DFT results

- Al2GeO5 in Cmcm, #63: PET-MAD-S 1.6+D3(BJ) (machine-learned potential) lowest Γ-point phonon frequency excluding acoustic modes (imaginary reported as negative) 161.8 1/cm, orientation-averaged phonon thermal conductivity at 300 K 9.877 W m-1 K-1, directionally averaged lattice thermal conductivity at 300 K without isotope scattering 9.942 W m-1 K-1
- (121) CrAlSb2 surface in Imm2, #44: r2SCAN+rVV10 surface energy 0.91 J/m²
- MgHf3S6 in C2/m, #12: r2SCAN+rVV10 density 6.27 g/cm^3, energy relative to competing phases 49 meV per atom, cohesive energy per atom 5.76 eV atom⁻¹, electronic density of states at the Fermi level N(E_F) 0.36 per eV per atom
- SrAg2F6 in Cmcm, #63: r2SCAN bulk modulus 40 GPa
- La4ScGa5 in P4/mmm, #123: r2SCAN unscreened intraband plasma energy 3.23 eV, minimum principal-axis bare plasma energy ħω_p,min 2.34 eV, lowest bulk plasmon energy 12.72 eV, localised surface plasmon Q factor (−ε_1/ε_2) for 633 nm light 0.13, percentage of solar radiation absorbed by an opaque slab 39 %, luminous transmittance T_lum for a 10 nm thin film 18 %
- Y2MgTe4 in Fd-3m: r2SCAN+rVV10 G-modulus 14.5 GPa, Young's modulus E 39.3 GPa, ν 0.35, density 4.86 g/cm^3, hydrostatic bulk modulus 44.8 GPa, universal anisotropy factor A_U 0.59
- Ba2YCrO6 in Fm-3m: r2SCAN+U E above hull 96 meV per atom, density 6.11 g/cm^3
- Hf2MnRh in P4/mmm: r2SCAN-L density of states within about 0.2 eV of the Fermi energy 0.287 states/eV per atom
- Fe2P-type Pd2Si(10-10)/rhombohedral CaPdF6(12-32) interface: r2SCAN+rVV10 (remark: this method failed a lab check: work of separation) work of separation (WoS) 2.44 J/m²
- vanadium(III) fluoride (VF3) in P21/c, #14: r2SCAN+U local magnetic moment on V 1.53 μ_B
- (111) Mg2RuH6 surface in Fm-3m, #225, d_slab = 3.8 Å: PBEsol surface electron affinity (EA) 1.95 eV
- silicon monoselenide (SiSe) in P63mc, #186, wavelength: 248: HSE06 with independent particles α at 248 nm based on the HSE06 electronic structure 83.56 per μm, ion-clamped IPA dielectric constant computed on HSE06 bands 5.88